Computed values

crystal & space group & theory & result \\
\hline
NbRhNi & P6$_{3}$/mmc, hexagonal & DFT (LDA) & unit-cell volume 80.10 Å³; number of atoms in the cell 6 \\
Ti2S & Pnnm & DFT-r2SCAN & unit-cell volume (Z = 12) 525.6 Å³ \\
LaAsO3 & R3m & DFT-r2SCAN & unit-cell volume (hexagonal axes) 302.5 Å³; number of formula units Z 3 \\
InGaNAs & Pmm2, orthorhombic & DFT-PBE & unit-cell volume (4 atoms) 77.73 Å³ \\
CsKZrF$_{6}$ & P312, trigonal & PET-MAD-S 1.6 (machine-learned potential) & unit-cell volume (9 atoms) 207.6 Å³; volume per atom 23.07 Å³ \\
CsRb$_{2}$CrCl$_{6}$ & P2$_{1}$/c, monoclinic & r2SCAN+U+rVV10 & unit-cell volume (20 atoms) 625.2 Å³ \\
Ta$_{2}$VC$_{3}$ & Immm, orthorhombic & DFT (LDA) & unit-cell volume 121.2 Å³; number of atoms in the cell 12 \\
Co2GePd2Si5 & P4mm & DFT-r2SCAN & unit-cell volume 130.4 Å³; number of formula units Z 1 \\